* BaMnO7P2 (space group P-1): r²SCAN, with a whole hole σ_abs at the first O K-edge XAS peak (FCH) 1.601 Mb, O K-edge first-peak energy with a full core hole 536.7 eV, position of the first maximum in the first derivative of the full-core-hole O K-edge XAS spectrum 535.1 eV, energy of the strongest O K-edge peak (full core hole) 536.7 eV